- RbGa3S5 [P21/c, monoclinic]: r2SCAN+rVV10 valence-band separation Ev1 − Ev2 0.00 eV
- ordered Mg0.4Cd0.2Zn0.4Te [I-4m2, tetragonal], conduction-band electrons: r2SCAN + SOC peak relaxation-time-normalized power factor at 300 K with S at least 100 μV K⁻¹ in absolute value 1.5 ×10¹⁰ W/(m K² s), peak relaxation-time-normalized power factor at 600 K with S at least 100 μV K⁻¹ in absolute value 4.1 ×10¹⁰ W/(m K² s)